Simulation summary

At the r²SCAN level, TiAgAu (space group P4/nmm) shows a wavelength (dip in reflectance) of 470 nm and a reflectance (dip in reflectance) of 53 %.
According to r²SCAN, the (100) tetragonal LuCo surface (space group I4₁/amd, no. 141) has a work function of 3.36 eV.
At the HSE06 level, tetragonal Mg₄AuTl (space group I422, no. 97) shows a lowest optical phonon at the zone centre (negative if imaginary) of 50.14 cm⁻¹.
According to r²SCAN+U, Ba2La2Co4O11 (space group Pmmm) has a bulk modulus of 139 GPa.
According to HSE06, neutral Va_{Ge} (site 4 of 5) in monoclinic SnGe₅ (space group P2₁, no. 4) (cell size N_atoms = 24) has a computed gap between filled and empty levels of 0.120 eV.
According to r²SCAN, tetragonal NiPd₄Al₅ (space group P4/mmm, no. 123) has a states at the Fermi level of 0.31 per eV per atom.
According to HSE06, trigonal Pb₃Zn₃V₂TeO₁₄ (space group P321, no. 150) has an electronic permittivity of 3.93, a refractive index of 1.98, a birefringence of 0.006, a reflectance below the gap of 0.109 and an electronic polarisability of 39.6 Å³ per formula unit. As measured, Pb3Zn3V2TeO14 (cheremnykhite) has a refractive index of 1.986 (at 589 nm, least principal value).
According to Boltzmann transport at a constant relaxation time (r²SCAN's bands fitted to HSE06's, with spin-orbit coupling), trigonal CdSe (space group P3₂21, no. 154) has a peak power factor with electrons at 600 K for 10 fs of 3.7 μW/(cm K²), a peak power factor with electrons at 600 K for 10 fs along the best axis of 3.8 μW/(cm K²), a peak power factor with holes at 600 K for 10 fs of 49.7 μW/(cm K²), a peak power factor with holes at 600 K for 10 fs along the best axis of 69.3 μW/(cm K²), a conductivity mass with 10²¹ holes per cm³ at 600 K of 1.00 mₑ and a Seebeck coefficient with 10²¹ holes per cm³ at 600 K from the bands alone of 132.4 μV/K.
According to PBEsol, orthorhombic In₂Te (space group Cmcm, no. 63) (external pressure of 2 GPa) has a volume of 27.9 Å³ per atom.
At the r²SCAN+rVV10 level, MgPdF₆ (011̄2) deposited on 4H silicon carbide (112̄0) shows a work of separation of 2.78 J/m², a shortest distance across of 1.59 Å and an interface dipole of 1.91 eV.
According to r²SCAN with HSE06 band edges, Cl_{O} in orthorhombic MgSeO₄ (space group Pnma, no. 62) (on the 4c site with fractional coordinates (0.12, 0.25, 0.79)) (remark: further charges may be stable) has a transition level above valence band (+1/-1) of 3.00 eV and a transition level below conduction band (+1/-1) of 2.62 eV.
At the r²SCAN+rVV10 level, non-crystalline 54.8ZnO-19Ga₂O₃-26.2SnO₂ (mol%) (remark: a learned potential made the glass) shows a harmonic heat capacity (500 K) of 0.532 J/(g K) and a harmonic heat capacity (600 K) of 0.548 J/(g K).
At the r²SCAN level, hexagonal Sc₃Ag₃Au₂ (space group P6̄2m, no. 189) shows an elastic constant (C11) of 160 GPa, an elastic constant (C12) of 75.0 GPa, an elastic constant (C13) of 71.7 GPa, an elastic constant (C33) of 117 GPa and an elastic constant (C44) of 41.4 GPa.
At the r²SCAN+rVV10 level, monoclinic Ca₄BiAsI₂ (space group P2/m, no. 10) shows a field gradient Vzz (Bi) of 10.4 ×10²¹ V/m², a field gradient's asymmetry (Bi) of 0.86, a quadrupole coupling size (Bi) of 106 MHz, a highest NQR line (Bi) of 16.5 MHz, a field gradient Vzz (As) of 3.38 ×10²¹ V/m² and a field gradient's asymmetry (As) of 0.84.
At the r²SCAN level, rhombohedral Ti₂CO (space group R3m, no. 160) shows a formation energy of -1.90 eV per atom.
At the r²SCAN with spin–orbit coupling level, free carriers (electrons) in orthorhombic Mg₂OS (space group Pmmn, no. 59) shows a highest power factor over relaxation time (with a coefficient of at least 100 microvolt per K, 300 K) of 4.4 ×10¹⁰ W/(m K² s), a highest power factor over relaxation time (with a coefficient of at least 100 microvolt per K, 600 K) of 17 ×10¹⁰ W/(m K² s) and a highest power factor over relaxation time (with a coefficient of at least 100 microvolt per K, 900 K) of 35 ×10¹⁰ W/(m K² s).
At the r²SCAN level, hexagonal ZrOsAs (space group P6̄2m, no. 189) shows a resistivity times mean free path along worst axis of 34.3 ×10⁻¹⁶ Ω m².
According to r²SCAN+U, orthorhombic MnAlF₅ (space group Cmcm, no. 63) (remark: has imaginary modes) has a most imaginary phonon frequency of -34 cm-1, a highest phonon frequency of 754 cm-1 and a highest longitudinal phonon frequency at gamma of 754 cm-1.
At the r²SCAN with HSE06 band edges level, La on Zr's site in ZrO2 (space group Pca21) (in the growth that favours it most) shows a formation energy with Fermi level in mid gap of 0.77 eV.
At the r²SCAN level, orthorhombic ZrCuAg₂ (space group Pmm2, no. 25) shows a quadrupole coupling size (Cu) of 4.79 MHz and a highest NQR line (Cu) of 2.41 MHz.
At the r²SCAN+rVV10 level, triclinic C₁₃H₈N₄O (space group P1̄, no. 2) shows an electron density of states mass of 3.5 m_e, an effective density of conduction states at 300 K of 1.7e+20 per cm³, a distance to the next conduction band of 0.10 eV, a hole mass of 7.1 m_e, a hole density of states mass of 7.8 m_e and an effective density of valence states at 300 K of 5.5e+20 per cm³.
According to PBEsol, tetragonal Ce₂Pd₂Cd (space group P4/mbm, no. 127) has a magnetic moment of 0.23 μB per atom.
According to r²SCAN, the (100) θ-CuAl₂ surface (space group I4/mcm, no. 140) (Cu termination above Al and, on the other side, Al termination above Al) has a mean surface energy of 1.52 J/m² and a mean tensile surface stress averaged over directions of 0.0 N/m.
According to r²SCAN, rhombohedral SnAs₃ (space group R3̄m, no. 166) has an interband ε2 (0.5 eV) of 12, an interband ε2 (0.75 eV) of 36, an interband ε2 (1 eV) of 13, an interband ε2 (1.25 eV) of 13, an interband ε2 (1.5 eV) of 14 and an interband ε2 (2 eV) of 18.
At the r²SCAN+rVV10 level, I41/amd Mo2N(101) on Cm ScAl3N4(010) [wurtzite (11-20)] (remark: this method failed a lab check: work of separation) shows a work of separation of 3.00 J/m².
At the r²SCAN with spin–orbit coupling level, holes in Cu2CdSiTe2S2 (space group Fmm2) (remark: The undoped crystal's own electrons and holes change the coefficient by 10 μV/K or more up to 10¹⁸ per cm³ at 600 K and up to 10¹⁹ at 900 K, and the second set's often at heavier doping and lower temperature too. Those values, of which some even have their sign reversed, hang on the gap, and on giving electrons and holes the same relaxation time. r2SCAN usually makes a gap too narrow. HSE06 gives these bands a gap of 1.14 eV) shows a Seebeck coefficient at 900 K (doping 1e+18 per cm³) of -77 μV/K, a Seebeck coefficient at 900 K (doping 1e+19 per cm³) of 434 μV/K, a Seebeck coefficient at 900 K (doping 1e+20 per cm³) of 335 μV/K and a Seebeck coefficient at 900 K (doping 1e+21 per cm³) of 150 μV/K.
At the PET-OMat-S+D3(BJ) (machine-learned potential) level, orthorhombic LaAuSe₂ (space group Pnnm, no. 58) ((010) in-plane biaxial strain of -4.5%) shows a lowest optical phonon at the zone centre (negative if imaginary) of -29.11 cm⁻¹.
At the r²SCAN+rVV10 level, tetragonal LiRuCl₂F₄ (space group P4̄2₁m, no. 113) shows a Neel temperature of 60 K, a mean field temperature of 145 K, a Curie Weiss temperature of -145 K, a magnon bandwidth of 27 meV and a fastest magnon speed of 14 km/s.
At the PBEsol level, monoclinic CsRbSb₂F₈ (space group C2, no. 5) shows a lowest optical phonon at the zone centre (negative if imaginary) of 16.06 cm⁻¹, a mean electronic relative permittivity of 2.439 and a long-wavelength refractive index (mean over directions) of 1.562.
At the r²SCAN level, the (111) cubic TaZn₃ surface (space group Pm3̄m, no. 221) shows a surface energy of 2.18 J/m².
According to r²SCAN, BaAg2 (space group P6/mmm) has a density of 6.55 g/cm³, an energy above competing phases of -34 meV/atom and a states at Fermi level of 0.34 per eV per atom.
At the r²SCAN with spin–orbit coupling level, free carriers (electrons) in tetragonal Pt₃Ge (space group I4/mcm, no. 140) (remark: The undoped crystal's own electrons and holes change the coefficient by 10 μV/K or more up to 10²⁰ per cm³ at 300 K, up to 10²¹ at 600 K and up to 10²¹ at 900 K, and the second set's often at heavier doping and lower temperature too. Those values, of which some even have their sign reversed, hang on the overlap, and on giving electrons and holes the same relaxation time. HSE06 gives these bands no gap) shows a highest power factor over relaxation time (300 K) of 5.8 ×10¹⁰ W/(m K² s), a highest power factor over relaxation time (600 K) of 8.7 ×10¹⁰ W/(m K² s) and a highest power factor over relaxation time (900 K) of 8.7 ×10¹⁰ W/(m K² s).